Calculated properties

We ran r²SCAN on RbNb2O4 (No. 25) and found that its cell volume per atom is 15.3 A^3/atom. When α-LiSiON is calculated with r2SCAN+rVV10, the cell volume per atom is 9.7 A^3/atom. When Eu2BS3Br (No. 40) is calculated with r²SCAN, the cell volume per atom is 28.0 A^3/atom. When ZnGa2TiN4 (No. 156) is calculated with r²SCAN, the cell volume per atom is 11.0 A^3/atom. When Li4SiTe4 (No. 121) is calculated with r²SCAN, the cell volume per atom is 28.8 A^3/atom. We ran PBE on ordered Sn0.25Si0.75O2 (No. 10) and found that its cell volume per atom is 9.1 A^3/atom. When Zr3NbN4 (P4/mmm) is calculated with PET-OMat-S (machine-learned potential), the cell volume per atom is 11.9 A^3/atom. We ran r2SCAN+rVV10 on KPdO2(NO3) (No. 143) and found that its cell volume per atom is 13.5 A^3/atom. We ran PBE on Cs3CrCl5 (I4/mcm) and found that its cell volume per atom is 37.0 A^3/atom. We ran r²SCAN on LuF2 (Fm-3m) and found that its cell volume per atom is 13.5 A^3/atom. We ran r²SCAN on Ba3GeO5 (No. 140) and found that its cell volume per atom is 17.3 A^3/atom. We ran PET-OMat-S (machine-learned potential) on Ga6InN7 (No. 166) and found that its cell volume per atom is 10.2 A^3/atom.